Simulation summary

| crystal | symmetry | functional | remark | result |
|---|---|---|---|---|
| antifluorite Li2Te | Fm-3m | r2SCAN+rVV10 | - | net moment per formula unit 0.00 μB |
| gadolinium trifluoride | Pnma | N12 | - | net magnetisation 7.0 μB per formula unit |
| CrGa2As2 | Ibam | DFT (r2SCAN) | another spin order may be lower | total magnetic moment 1.98 μB per formula unit |
| Pt4AuZn | Cmmm | DFT (r2SCAN) | - | net moment per formula unit 0.00 μB |
| Mg4RuO5 | C2/m | DFT (r2SCAN) | - | magnetic moment 0.00 μB/formula unit |
| PtTcCl6 | C2/m | r2SCAN+rVV10 | - | net magnetic moment 0.00 μB per formula unit |
| Zr2Fe3Si | P63/mmc | DFT (r2SCAN) | - | total spin moment 4.43 μB per formula unit |
| GeV2S4Se2 | P-3m1 | vdW-DF2 | another spin order may be lower | total spin moment per formula unit 2.02 μB |